When ZrNi4Ge2 (space group P4_2/mnm, no. 136) is calculated with r2SCAN, the distance between the nearest nickel and germanium atoms is 2.35 angstrom and the distance between the nearest zirconium and germanium atoms is 2.81 angstrom.
We ran r2SCAN on Li2TlNpO6 (space group R3, no. 146) and found that its distance between the nearest lithium and oxygen atoms is 1.98 angstrom, its distance between the nearest neptunium and oxygen atoms is 2.01 angstrom and its distance between the nearest thallium and oxygen atoms is 2.22 angstrom.
When BaRu(BO3)2 (space group R-3c, no. 167) is calculated with r2SCAN, the distance between the nearest boron and oxygen atoms is 1.37 angstrom, the distance between the nearest ruthenium and oxygen atoms is 1.99 angstrom and the distance between the nearest barium and oxygen atoms is 2.72 angstrom.
When Sc4MgCu2Ag (space group R-3m, no. 166) is calculated with r2SCAN, the distance between the nearest scandium and silver atoms is 2.83 angstrom, the distance between the nearest scandium and copper atoms is 2.83 angstrom and the distance between the nearest scandium and magnesium atoms is 2.95 angstrom.